When ZnNSe3 in C2/m is calculated with DFT (LDA), the cell volume (20 atoms) is 377.2 Å³ and the volume per atom is 18.86 Å³.

When HfTi2Mo9 in Immm is calculated with N12, the cell volume (24 atoms) is 378.6 Å³.

We ran MACE-MPA-0 (machine-learned potential) on La2ScInO6 in P4/mmm and found that its volume of the unit cell is 140.2 Å³ and its number of atoms in the cell is 10.

We ran DFT-r2SCAN on Pt2HgGa in P4/mmm and found that its cell volume V is 64.96 Å³, its number of atoms in the cell is 4 and its volume per atom is 16.24 Å³.

When Rh2TiGe in Fm-3m is calculated with DFT-r2SCAN, the unit cell volume (16 atoms) is 227.6 Å³.

We ran r2SCAN+U on Cs4Li2Cu4CoAlF24 in P1 and found that its conventional cell volume (Z = 1) is 517.3 Å³.

We ran rev-vdW-DF2 on Sn3Ge5S3Se5 in Pm and found that its cell volume V is 384.3 Å³ and its number of formula units Z is 1.

When Cd2SnS2Te in I4/mmm is calculated with PET-MAD-S 1.6 (machine-learned potential), the unit cell volume is 295.1 Å³ and the number of formula units Z is 2.